DFT results

## bcc vanadium metal
vdW-DF2 results
V spin magnetic moment ms: 0.00 Bohr magnetons